Computed values

La$_2$ZnTi$_2$O$_8$ (No. 115) by r2SCAN -> mean longitudinal polar phonon 73 meV
ordered In$_{0.25}$Ga$_{0.75}$Se (No. 186) by r2SCAN+rVV10 and r2SCAN -> mean longitudinal polar phonon 29 meV
Sr$_5$Cu$_2$O$_8$ (No. 139) by r2SCAN -> mean longitudinal polar phonon 45 meV
double perovskite Ba₂MgUO₆ by r2SCAN -> mean longitudinal polar phonon 52 meV
Ba$_2$LaTaO$_6$ (No. 12) by r2SCAN -> mean longitudinal polar phonon 63 meV